DFT results

* In4CuNi2 [R-3m, No. 166]: r²SCAN+rVV10 cell volume (hexagonal axes, 21 atoms) 387.5 Å³
* ordered In0.25Ga0.75Sb0.25As0.75 [Pm, No. 6]: MACE-MPA-0+D3(BJ) (machine-learned potential) cell volume 206.3 Å³, number of atoms in the cell 8
* Al4AuTmGe2 [R-3m, No. 166]: DFT-r2SCAN cell volume (hexagonal axes, 24 atoms) 466.1 Å³
* Ga2AgNaTe4 [I-4, No. 82]: DFT-r2SCAN cell volume (Z = 2) 518.7 Å³
* VO [P6_3/mmc, No. 194]: r²SCAN+U cell volume 39.96 Å³, number of formula units Z 2
* NiCoPdIrSi2 [Pmm2, No. 25]: DFT (LDA) cell volume (6 atoms) 72.11 Å³
* NiCoGeSi [P2_1, No. 4]: PET-OMat-S (machine-learned potential) cell volume (8 atoms) 95.62 Å³
* NbSe2 [P4_2/mnm, No. 136]: DFT-PBEsol cell volume (Z = 2) 136.3 Å³
* Bi3SeCl7 [P3m1, No. 156]: r²SCAN+rVV10 cell volume 337.7 Å³, number of formula units Z 1
* Cu4Mg4S5Se3 [R3m, No. 160]: DFT-PBEsol cell volume (hexagonal axes) 994.1 Å³, number of formula units Z 3, volume per atom 20.71 Å³
* Cr3Ni2TlCsO12 [P2_13, No. 198]: r²SCAN+U cell volume (76 atoms) 1112 Å³
* Fe2Ca3TlO8 [Pmm2, No. 25]: r²SCAN+U cell volume 171.8 Å³, number of atoms in the cell 14, volume per atom 12.27 Å³